Computed values

AgPS₃ (No. 12)
functional: DFT (r2SCAN)
electron DOS effective mass: 1.6 m₀
effective conduction band density of states (300 K): 4.9e+19 cm^-3
energy separation to the next conduction band: 0.77 eV
hole effective mass: 2.1 m₀
m*_DOS,h: 6.1 m₀
valence-band effective DOS at 300 K: 3.8e+20 cm^-3

Bi₂IrRhHf₂ (No. 6)
functional: DFT (r2SCAN)
electron DOS effective mass: 0.051 m₀
effective conduction band density of states (300 K): 2.9e+17 cm^-3
energy separation to the next conduction band: 0.89 eV
hole effective mass: 0.46 m₀
m*_DOS,h: 1.4 m₀
valence-band effective DOS at 300 K: 4.2e+19 cm^-3

NaInSi2O6 (C2/c)
functional: DFT (r2SCAN)
electron DOS effective mass: 0.44 m₀
effective conduction band density of states (300 K): 7.3e+18 cm^-3
energy separation to the next conduction band: 2.69 eV
hole effective mass: 3.5 m₀
m*_DOS,h: 5.2 m₀
valence-band effective DOS at 300 K: 2.9e+20 cm^-3

NaCuC2 (P4/mmm)
functional: DFT (r2SCAN)
electron DOS effective mass: 0.69 m₀
effective conduction band density of states (300 K): 1.4e+19 cm^-3
energy separation to the next conduction band: 3.71 eV
hole effective mass: 1.6 m₀
m*_DOS,h: 2.0 m₀
valence-band effective DOS at 300 K: 7.3e+19 cm^-3

bismuth chromite (BiCrO₃) (No. 160)
functional: r2SCAN+U
electron DOS effective mass: 0.81 m₀
effective conduction band density of states (300 K): 1.8e+19 cm^-3
energy of the next same-spin conduction band above the lowest conduction band: 0.59 eV
hole effective mass: 3.0 m₀
m*_DOS,h: 9.5 m₀
valence-band effective DOS at 300 K: 7.4e+20 cm^-3

Li2CO3 (P63/mcm)
functional: DFT (r2SCAN)
electron DOS effective mass: 1.4 m₀
effective conduction band density of states (300 K): 4.2e+19 cm^-3
energy separation to the next conduction band: 2.56 eV
hole effective mass: 2.2 m₀
m*_DOS,h: 3.8 m₀
valence-band effective DOS at 300 K: 1.9e+20 cm^-3

C₁₃H₉N₃O₆S₂ (No. 2)
functional: r2SCAN+rVV10
electron DOS effective mass: 6.2 m₀
effective conduction band density of states (300 K): 3.8e+20 cm^-3
energy separation to the next conduction band: 0.00 eV
hole effective mass: 37 m₀
m*_DOS,h: 16 m₀
valence-band effective DOS at 300 K: 1.7e+21 cm^-3

Y₂CeTl₃Se₆ (No. 12)
functional: r2SCAN+rVV10
electron DOS effective mass: 6.3 m₀
effective conduction band density of states (300 K): 4e+20 cm^-3
energy of the next same-spin conduction band above the lowest conduction band: 0.00 eV
energy separation to the opposite-spin conduction band minimum: 0.24 eV
m*_DOS,h: 20 m₀
valence-band effective DOS at 300 K: 2.2e+21 cm^-3